RPBE harmonic vibrations run on Rh3Au/Ir(111) at +1.5% strain, 110 °C finished: ν(C–O) of atop CO = 2024 cm⁻¹